## Rb2Ga2As2O7 (space group P-3m1)
r2SCAN shifted to the HSE06 gap results
refractive index at long wavelengths: 1.69
electronic permittivity: 2.86
refractive index at 589 nm: 1.72
birefringence at long wavelengths: 0.045
birefringence at 589 nm: 0.051
Abbe number: 37

## Sr3TeO4I2 (space group #38)
r2SCAN shifted to the HSE06 gap with spin–orbit coupling results
refractive index at long wavelengths: 1.96
electronic permittivity: 3.85
refractive index at 589 nm: 2.01
birefringence at long wavelengths: 0.102
birefringence at 589 nm: 0.111
Abbe number: 27

## BaCoCm2S5 (space group #140)
r2SCAN shifted to the HSE06 gap results
refractive index at long wavelengths: 2.59
electronic permittivity: 6.71
refractive index at 589 nm: 2.88
birefringence at long wavelengths: 0.058
birefringence at 589 nm: 0.242
onset of direct absorption at 1 per μm: 2.26 eV

## Mn2SrK3Cl9 (space group #164)
r2SCAN+U+rVV10 shifted to the HSE06 gap results
refractive index at long wavelengths: 1.67
electronic permittivity: 2.77
refractive index at 589 nm: 1.69
birefringence at long wavelengths: 0.009
birefringence at 589 nm: 0.009
Abbe number: 40